## Cu3Au-type Ni$_{3}$Mn
LAK results
net moment: 5.55 μB/formula unit

## Cs3 P1 Se3 (P2$_{1}$3)
r²SCAN+rVV10 results
net moment: 0.00 μB/formula unit